Computed values

tetragonal Sc5Co4Ni (P4/mmm, No. 123), +0.8% strain applied along the [100] axis / PBEsol / wavenumber of the lowest-lying optical phonon at the Brillouin zone centre (negative if imaginary) 65.15 cm-1
trigonal HoCrTeO6 (P-31c, No. 163), temperature: 600 K / r²SCAN+U / frequency ω at which the normalized cumulative κL of 100 nm grains reaches 50% 86 cm-1 / frequency ω at which the normalized cumulative κL of 100 nm grains reaches 90% 323 cm-1
rock-salt hafnium nitride, lithium dopant on a hafnium site (LiHf), 6.25% Li doping / M06-SX / density of states within about 0.4 eV of the Fermi energy 0.222 states/eV per atom
orthorhombic V3WFe2 (Cmmm, No. 65) / r2SCAN / compression modulus 161 GPa
Sc2Si2O7(010) [C2/m]/PbS(111) [Fm-3m] heterojunction / r²SCAN+rVV10 with HSE06 band edges / valence-band offset (Sc2Si2O7 minus PbS) -3.55 eV
orthorhombic TlCuPu2Se4 (Cmcm, No. 63) / r²SCAN+rVV10 / V/N 26.5 A^3/atom
cubic Nb6CuGa (Pm-3, No. 200) / r2SCAN / number of 4p electrons per gallium atom in filled states 2.3 / Ga 4p-band center vs. EF (occupied states) -2.83 eV
orthorhombic RuRhPtAl3 (Amm2, No. 38), +3% (001) biaxial strain, out-of-plane dimension fixed / PBEsol / wavenumber of the lowest-lying optical phonon at the Brillouin zone centre (negative if imaginary) 96.87 cm-1
cubic Rh3Ru (Pm-3m, No. 221), in the Rh3Co lattice / HISS / density of states within about 0.2 eV of the Fermi energy 0.792 states/eV per atom / average vF 6.650 10⁵ m/s
MoTe2/BiBrTe van der Waals heterostructure / r²SCAN+rVV10 with HSE06 band edges (remark: this method failed a lab check: barrier for holes) / valence-band offset (BiBrTe minus MoTe2) -0.806 eV
triclinic Er10ZrCoNi7Bi11 (P1, No. 1) / r²SCAN+rVV10 / V/N 23.1 A^3/atom
rhombohedral ScSiSe3 (R-3, No. 148) / r²SCAN+rVV10 / electric field gradient (EFG) Vzz at selenium nuclei 23.1 ×10²¹ V/m² / Se-site field-gradient asymmetry parameter 0.03